DFT results

Task: estimate the GGA-PBE result for Li4LaBi3 in P4/mmm.
Answer: unit-cell volume 202.6 Å³ and number of atoms in the cell 8

Task: estimate the r2SCAN meta-GGA result for NaSbF6 in R-3, no. 148.
Answer: volume of the conventional unit cell (hexagonal axes, Z = 3) 364.6 Å³

Q: What does r2SCAN meta-GGA give for Ru2Ni2Cu2AlGa in P4mm, no. 99?
A: The cell volume is 97.67 Å³ and the number of formula units Z is 1.

Task: estimate the r2SCAN meta-GGA result for TiCoNiIr in Pmmm, no. 47.
Answer: volume of the conventional unit cell (4 atoms) 50.44 Å³

Q: What does GGA-PBEsol give for MgPt6Si in P4/mmm?
A: The conventional cell volume is 117.0 Å³ and the number of atoms in the cell is 8.

Task: estimate the GGA-PBE result for HoVB4 in P6/mmm, no. 191.
Answer: unit cell volume 57.66 Å³, number of atoms in the cell 6 and volume per atom 9.610 Å³

Q: What does vdW-DF give for Co4Al5Si3 in P-43m, no. 215?
A: The unit cell volume is 177.6 Å³ and the number of formula units Z is 1.

Task: estimate the r2SCAN meta-GGA result for Nb3Au2 in I4/mmm, no. 139.
Answer: unit cell volume (Z = 2) 176.9 Å³ and volume per atom 17.69 Å³